Simulation summary

At the r2SCAN, for its lowest face level, ScTaRu2 (Fm-3m) shows a surface energy of 2.55 J/m² and an electron work function of 4.27 eV.